Calculated properties

| crystal | method | mass density [g/cm3] | signed distance to the hull of all other phases (positive above) [meV per atom] | atomisation energy per atom [eV per atom] | expt. |
|---|---|---|---|---|---|
| C-type aluminum metaphosphate | r2SCAN | 2.94 | -89 | 5.57 | density = 2.9 g/cm³ (monoclinic, single crystal, direct density measurement) |